{"compound": "orthorhombic tantalum monoboride", "space_group": "Cmcm, no. 63", "system": "Nb_Ta, with 25% niobium", "method": "r²SCAN+D3(BJ)", "density of states within about 0.4 eV of the Fermi level [states/eV per atom]": 0.209}
{"compound": "monoclinic hafnium molybdate", "space_group": "C2/c, no. 15", "system": "Oᵢ, Δμ at the growth limit of lowest defect ΔHf", "method": "r²SCAN with HSE06 band edges", "formation energy with Fermi level at valence band top (charge 0) [eV]": 2.37, "formation energy with Fermi level at valence band top (charge -1) [eV]": 6.35, "formation energy with Fermi level at valence band top (charge -2) [eV]": 8.84}
{"compound": "orthorhombic MnPdO₄", "space_group": "Fdd2, no. 43", "system": "gap: HSE06, wavelength: 193, thickness: 500", "method": "r²SCAN+U with independent particles and HSE06's gap", "spread of the onset of absorption between polarisations [eV]": 0.00, "absorption coefficient at 193 nm [per μm]": 152.40, "limiting solar efficiency of a film 500 nm thick [%]": 19.5, "electronic permittivity by independent particles": 9.91}
{"compound": "cubic K₆OTe₂", "space_group": "Fm-3m, no. 225", "method": "DFT-PBEsol", "hole mass (harmonic mean over directions) [m_e]": 0.635, "shear modulus (Hill average) [GPa]": 8.93, "Young's modulus (Hill average) [GPa]": 22.12, "elastic constant C11 [GPa]": 27.42, "elastic constant C12 [GPa]": 7.39}